When CaBi in P4/mmm is calculated with PET-MAD-S 1.6 (machine-learned potential), the cell volume V (2 atoms) is 60.50 Å³ and the volume per atom is 30.25 Å³.

We ran LDA on delafossite PdCoO2 in R-3m and found that its cell volume V (hexagonal axes) is 117.6 Å³ and its number of formula units Z is 3.

We ran r2SCAN+D4 on zinc-blende InSb in F-43m and found that its cell volume V (Z = 4) is 278.6 Å³.

When SrCuO3 in Pm-3m is calculated with r2SCAN, the cell volume V is 56.25 Å³, the number of atoms in the cell is 5 and the volume per atom is 11.25 Å³.